CsCr5S8 (C2/m), at 300 K | r²SCAN | median heat-carrier MFP: 24 nm | v_median of heat-carrying phonons: 2.5 km s⁻¹ | median relaxation time of heat-carrying phonons: 10 ps
Sc8Ru2Pd (Imm2) | r²SCAN | C44: 8.3 GPa | C55: 21.6 GPa | C66: 29.1 GPa
SrMg9Al3 (C2/m) | GGA-PBEsol | mean atomic volume: 22.4 Å³ per atom
C16H17NO6 (P-1) | r2SCAN+rVV10 shifted to the HSE06 gap | threshold energy for direct absorption of 1 per micrometer: 3.03 eV | computed optical absorption onset relative to E_g: 0.06 eV | threshold energy for direct absorption of 10 per micrometer: 4.22 eV | direct optical absorption coefficient α at λ = 589 nm: 0.00 per μm | theoretical maximum power conversion efficiency of a 0.5 μm thick solar cell from direct absorption: 2.2 %